tetragonal Au1 La1 Sn1 Zn2 in I4mm | vdW-DF-C09 | unit-cell volume: 215.9 Å³ | number of formula units Z: 2
alpha-cristobalite silicon dioxide | rigid-ion Morse (force field) | unit-cell volume: 159.4 Å³ | number of atoms in the cell: 12 | volume per atom: 13.28 Å³
triclinic Hf1 O5 W1 in P-1 | DFT-r2SCAN | unit-cell volume: 181.4 Å³ | number of formula units Z: 2
RbO3Br in R3m | PET-OMAD-S (machine-learned potential) | unit-cell volume (hexagonal axes, 15 atoms): 266.7 Å³
tetragonal N2 Sr1 Zr1 in I-42d | DFT-HSE06 | unit-cell volume (Z = 4): 285.3 Å³
hexagonal Nb1 Ru5 in P-62m | DFT-PBEsol | unit-cell volume (Z = 1): 83.88 Å³
PrZn3WN5 in P21 | DFT-r2SCAN | unit-cell volume (40 atoms): 544.4 Å³ | volume per atom: 13.61 Å³
A15 trimolybdenum silicide | r2SCAN+rVV10 | unit-cell volume: 115.8 Å³ | number of atoms in the cell: 8
tetragonal Mn1 Ta3 in P4/mmm | DFT (LDA) | unit-cell volume: 61.52 Å³ | number of atoms in the cell: 4
orthorhombic Al2 Ca1 In2 in Imm2 | PET-OMat-S (machine-learned potential) (remark: doubtful: it relaxed to a cell whose proportions differ from the given one's by over 8%) | unit-cell volume: 248.7 Å³ | number of atoms in the cell: 10 | volume per atom: 24.87 Å³
rhombohedral C1 P2 W3 in R32 | BLYP | unit-cell volume (hexagonal axes, 18 atoms): 250.4 Å³
Ca3PdZn8 in C2/m | DFT-PBEsol (remark: doubtful: it relaxed to a cell whose proportions differ from the given one's by over 8%) | unit-cell volume: 425.5 Å³ | number of atoms in the cell: 24
tetragonal Nb9 Ti4 in I4/m | DFT-r2SCAN | unit-cell volume: 460.7 Å³ | number of atoms in the cell: 26
rhombohedral N6 Th1 Y8 in R-3 | DFT-r2SCAN | unit-cell volume (hexagonal axes, 45 atoms): 849.6 Å³
Mo2InGaO8 in Imm2 | DFT-PBEsol | unit-cell volume (24 atoms): 270.3 Å³
cubic Br6 Na1 Rb2 Sc1 in Fm-3m | r2SCAN+rVV10 | unit-cell volume: 1287 Å³ | number of atoms in the cell: 40
Mg2InGa3O8 in R-3m | PBE+D3 | unit-cell volume (hexagonal axes): 475.5 Å³ | number of formula units Z: 3 | volume per atom: 11.32 Å³
cubic Al1 La1 Mg1 Y1 in P-43m | vdW-DF2 | unit-cell volume (16 atoms): 454.9 Å³ | volume per atom: 28.43 Å³
hexagonal Al1 Au1 Ta1 in P-62m | r2SCAN+rVV10 | unit-cell volume: 150.2 Å³ | number of formula units Z: 3
orthorhombic Cs1 Ga2 Ge3 Si1 Te2 in Amm2 | DFT-r2SCAN | unit-cell volume: 510.1 Å³ | number of atoms in the cell: 18
zinc-blende indium(III) phosphide | RPBE | unit-cell volume (8 atoms): 216.7 Å³ | volume per atom: 27.09 Å³
rock-salt strontia in Fm-3m | PET-MAD-S 1.6 (machine-learned potential) | unit-cell volume (Z = 4): 137.8 Å³ | volume per atom: 17.22 Å³
orthorhombic Cu2 Ni3 Zn3 in Immm | DFT-r2SCAN | unit-cell volume: 185.9 Å³ | number of atoms in the cell: 16
rock-salt sodium iodide | DFT (LDA) | unit-cell volume: 245.1 Å³ | number of formula units Z: 4